{"compound": "ZnIn2Se4", "space_group": "I-4", "method": "PET-OMAD-S (machine-learned potential)", "cell volume (Z = 2) [Å³]": 370.4}